Simulation summary

We ran HSE06 with spin–orbit coupling on hole carriers in tetragonal Zn3BeS4 (space group I-42m, no. 121) and found that its thermopower S with 1e+18 carriers/cm³ at 900 K is 739 μV/K, its thermopower S with 1e+19 carriers/cm³ at 900 K is 541 μV/K, its thermopower S with 1e+20 carriers/cm³ at 900 K is 345 μV/K and its thermopower S with 1e+21 carriers/cm³ at 900 K is 164 μV/K. We ran r²SCAN with spin–orbit coupling on electrons in LaSnF7 (space group P21/c) and found that its thermopower S with 1e+18 carriers/cm³ at 900 K is -622 μV/K, its thermopower S with 1e+19 carriers/cm³ at 900 K is -424 μV/K, its thermopower S with 1e+20 carriers/cm³ at 900 K is -230 μV/K and its thermopower S with 1e+21 carriers/cm³ at 900 K is -55 μV/K. We ran r²SCAN with spin–orbit coupling on CB electrons in cubic ordered In0.75Al0.25As (space group P-43m, no. 215) (remark: The undoped crystal's own electrons and holes change the coefficient by 10 μV/K or more up to 10¹⁸ per cm³ at 900 K, and the second set's often at heavier doping and lower temperature too. Those values hang on the gap, and on giving electrons and holes the same relaxation time. r2SCAN usually makes a gap too narrow. HSE06 gives these bands a gap of 0.93 eV) and found that its thermopower S with 1e+18 carriers/cm³ at 900 K is -276 μV/K and its thermopower S with 1e+19 carriers/cm³ at 900 K is -128 μV/K. When hole carriers in rhombohedral CsBO2 (space group R-3c, no. 167) is calculated with HSE06 with spin–orbit coupling (remark: The holes are so heavy that they may hop rather than move in bands, which the calculation assumes), the thermopower S with 1e+18 carriers/cm³ at 900 K is 789 μV/K, the thermopower S with 1e+19 carriers/cm³ at 900 K is 590 μV/K, the thermopower S with 1e+20 carriers/cm³ at 900 K is 391 μV/K and the thermopower S with 1e+21 carriers/cm³ at 900 K is 185 μV/K. We ran r²SCAN with spin–orbit coupling on hole carriers in monoclinic CsGaHP3O10 (space group C2, no. 5) (remark: The holes are so heavy that they may hop rather than move in bands, which the calculation assumes) and found that its thermopower S with 1e+18 carriers/cm³ at 900 K is 842 μV/K, its thermopower S with 1e+19 carriers/cm³ at 900 K is 643 μV/K, its thermopower S with 1e+20 carriers/cm³ at 900 K is 445 μV/K and its thermopower S with 1e+21 carriers/cm³ at 900 K is 245 μV/K. When hole carriers in hexagonal Bi2Ge3O9 (space group P63/m, no. 176) is calculated with HSE06 with spin–orbit coupling, the thermopower S with 1e+18 carriers/cm³ at 900 K is 698 μV/K, the thermopower S with 1e+19 carriers/cm³ at 900 K is 500 μV/K, the thermopower S with 1e+20 carriers/cm³ at 900 K is 304 μV/K and the thermopower S with 1e+21 carriers/cm³ at 900 K is 126 μV/K. When holes in BaSc2F8 (space group C2/m) is calculated with HSE06 with spin–orbit coupling (remark: The holes are so heavy that they may hop rather than move in bands, which the calculation assumes), the thermopower S with 1e+18 carriers/cm³ at 900 K is 848 μV/K, the thermopower S with 1e+19 carriers/cm³ at 900 K is 650 μV/K, the thermopower S with 1e+20 carriers/cm³ at 900 K is 452 μV/K and the thermopower S with 1e+21 carriers/cm³ at 900 K is 250 μV/K. When CB electrons in monoclinic CaSn(AsO4)2 (space group C2/m, no. 12) is calculated with r²SCAN with spin–orbit coupling, the thermopower S with 1e+18 carriers/cm³ at 900 K is -541 μV/K, the thermopower S with 1e+19 carriers/cm³ at 900 K is -345 μV/K and the thermopower S with 1e+20 carriers/cm³ at 900 K is -163 μV/K. We ran r²SCAN with spin–orbit coupling on CB electrons in monoclinic TlBSe3 (space group Cc, no. 9) (remark: The undoped crystal's own electrons and holes change the coefficient by 10 μV/K or more up to 10¹⁸ per cm³ at 900 K, and the second set's often at heavier doping and lower temperature too. Those values hang on the gap, and on giving electrons and holes the same relaxation time. r2SCAN usually makes a gap too narrow. HSE06 gives these bands a gap of 1.56 eV) and found that its thermopower S with 1e+18 carriers/cm³ at 900 K is -594 μV/K, its thermopower S with 1e+19 carriers/cm³ at 900 K is -413 μV/K, its thermopower S with 1e+20 carriers/cm³ at 900 K is -227 μV/K and its thermopower S with 1e+21 carriers/cm³ at 900 K is -84 μV/K. We ran HSE06 with spin–orbit coupling on hole carriers in monoclinic ordered Mg0.25Zn0.75S (space group Pm, no. 6) and found that its thermopower S with 1e+18 carriers/cm³ at 900 K is 743 μV/K, its thermopower S with 1e+19 carriers/cm³ at 900 K is 545 μV/K, its thermopower S with 1e+20 carriers/cm³ at 900 K is 349 μV/K and its thermopower S with 1e+21 carriers/cm³ at 900 K is 167 μV/K. When electrons in TeF4 (space group P212121) is calculated with r²SCAN with spin–orbit coupling, the thermopower S with 1e+18 carriers/cm³ at 900 K is -764 μV/K, the thermopower S with 1e+19 carriers/cm³ at 900 K is -565 μV/K, the thermopower S with 1e+20 carriers/cm³ at 900 K is -368 μV/K and the thermopower S with 1e+21 carriers/cm³ at 900 K is -173 μV/K. When CB electrons in monoclinic Li3Ba2TaN4 (space group C2/c, no. 15) is calculated with HSE06 with spin–orbit coupling, the thermopower S with 1e+18 carriers/cm³ at 900 K is -752 μV/K, the thermopower S with 1e+19 carriers/cm³ at 900 K is -554 μV/K and the thermopower S with 1e+20 carriers/cm³ at 900 K is -356 μV/K. When hole carriers in tetragonal ZnCN2 (space group I-42d, no. 122) is calculated with r²SCAN with spin–orbit coupling, the thermopower S with 1e+18 carriers/cm³ at 900 K is 823 μV/K, the thermopower S with 1e+19 carriers/cm³ at 900 K is 624 μV/K, the thermopower S with 1e+20 carriers/cm³ at 900 K is 426 μV/K and the thermopower S with 1e+21 carriers/cm³ at 900 K is 229 μV/K. We ran r²SCAN with spin–orbit coupling on holes in YWB4 (space group Pbam) (remark: The undoped crystal's own electrons and holes change the coefficient by 10 μV/K or more up to 10¹⁸ per cm³ at 300 K, up to 10¹⁹ at 600 K and up to 10²⁰ at 900 K, and the second set's often at heavier doping and lower temperature too. Those values, of which some even have their sign reversed, hang on the gap, and on giving electrons and holes the same relaxation time. r2SCAN usually makes a gap too narrow. HSE06 gives these bands a gap of 0.44 eV) and found that its thermopower S with 1e+18 carriers/cm³ at 900 K is -65 μV/K, its thermopower S with 1e+19 carriers/cm³ at 900 K is -43 μV/K, its thermopower S with 1e+20 carriers/cm³ at 900 K is 126 μV/K and its thermopower S with 1e+21 carriers/cm³ at 900 K is 142 μV/K. When hole carriers in orthorhombic NbVO5 (space group Pnma, no. 62) is calculated with HSE06 with spin–orbit coupling, the thermopower S with 1e+18 carriers/cm³ at 900 K is 787 μV/K, the thermopower S with 1e+19 carriers/cm³ at 900 K is 589 μV/K, the thermopower S with 1e+20 carriers/cm³ at 900 K is 391 μV/K and the thermopower S with 1e+21 carriers/cm³ at 900 K is 196 μV/K. We ran HSE06 with spin–orbit coupling on holes in Hf3SiO8 (space group P-43m) (remark: The holes are so heavy that they may hop rather than move in bands, which the calculation assumes) and found that its thermopower S with 1e+18 carriers/cm³ at 900 K is 913 μV/K, its thermopower S with 1e+19 carriers/cm³ at 900 K is 715 μV/K, its thermopower S with 1e+20 carriers/cm³ at 900 K is 517 μV/K and its thermopower S with 1e+21 carriers/cm³ at 900 K is 317 μV/K. When CB electrons in rhombohedral Ba6SnNb4O18 (space group R-3m, no. 166) is calculated with r²SCAN with spin–orbit coupling, the thermopower S with 1e+18 carriers/cm³ at 900 K is -843 μV/K, the thermopower S with 1e+19 carriers/cm³ at 900 K is -645 μV/K, the thermopower S with 1e+20 carriers/cm³ at 900 K is -446 μV/K and the thermopower S with 1e+21 carriers/cm³ at 900 K is -247 μV/K. When CB electrons in tetragonal CuGaSiSe4 (space group I-4, no. 82) is calculated with r²SCAN with spin–orbit coupling, the thermopower S with 1e+18 carriers/cm³ at 900 K is -563 μV/K, the thermopower S with 1e+19 carriers/cm³ at 900 K is -371 μV/K, the thermopower S with 1e+20 carriers/cm³ at 900 K is -209 μV/K and the thermopower S with 1e+21 carriers/cm³ at 900 K is -103 μV/K. We ran HSE06 with spin–orbit coupling on CB electrons in orthorhombic NaCl3 (space group Pnma, no. 62) and found that its thermopower S with 1e+18 carriers/cm³ at 900 K is -819 μV/K, its thermopower S with 1e+19 carriers/cm³ at 900 K is -620 μV/K, its thermopower S with 1e+20 carriers/cm³ at 900 K is -422 μV/K and its thermopower S with 1e+21 carriers/cm³ at 900 K is -222 μV/K. We ran r²SCAN with spin–orbit coupling on hole carriers in rhombohedral ordered Hg0.8Zn0.2Te (space group R3m, no. 160) (remark: The undoped crystal's own electrons and holes change the coefficient by 10 μV/K or more up to 10¹⁹ per cm³ at 300 K, up to 10¹⁹ at 600 K and up to 10²⁰ at 900 K, and the second set's often at heavier doping and lower temperature too. Those values, of which some even have their sign reversed, hang on the overlap, and on giving electrons and holes the same relaxation time. r2SCAN can close a real gap) and found that its thermopower S with 1e+18 carriers/cm³ at 900 K is -57 μV/K, its thermopower S with 1e+19 carriers/cm³ at 900 K is -12 μV/K, its thermopower S with 1e+20 carriers/cm³ at 900 K is 154 μV/K and its thermopower S with 1e+21 carriers/cm³ at 900 K is 76 μV/K. When hole carriers in B8 BaO is calculated with HSE06 with spin–orbit coupling, the thermopower S with 1e+18 carriers/cm³ at 900 K is 852 μV/K, the thermopower S with 1e+19 carriers/cm³ at 900 K is 654 μV/K, the thermopower S with 1e+20 carriers/cm³ at 900 K is 456 μV/K and the thermopower S with 1e+21 carriers/cm³ at 900 K is 262 μV/K. We ran HSE06 with spin–orbit coupling on hole carriers in rhombohedral Ag3VSe3S (space group R3m, no. 160) and found that its thermopower S with 1e+18 carriers/cm³ at 900 K is 705 μV/K, its thermopower S with 1e+19 carriers/cm³ at 900 K is 508 μV/K, its thermopower S with 1e+20 carriers/cm³ at 900 K is 317 μV/K and its thermopower S with 1e+21 carriers/cm³ at 900 K is 141 μV/K. When CB electrons in monoclinic Cs2NaVO4 (space group P21/m, no. 11) is calculated with r²SCAN with spin–orbit coupling, the thermopower S with 1e+18 carriers/cm³ at 900 K is -798 μV/K, the thermopower S with 1e+19 carriers/cm³ at 900 K is -599 μV/K, the thermopower S with 1e+20 carriers/cm³ at 900 K is -401 μV/K and the thermopower S with 1e+21 carriers/cm³ at 900 K is -203 μV/K. When hole carriers in monoclinic K2(OH)Br (space group P21/m, no. 11) is calculated with r²SCAN with spin–orbit coupling (remark: The holes are so heavy that they may hop rather than move in bands, which the calculation assumes), the thermopower S with 1e+18 carriers/cm³ at 900 K is 889 μV/K, the thermopower S with 1e+19 carriers/cm³ at 900 K is 691 μV/K, the thermopower S with 1e+20 carriers/cm³ at 900 K is 493 μV/K and the thermopower S with 1e+21 carriers/cm³ at 900 K is 294 μV/K.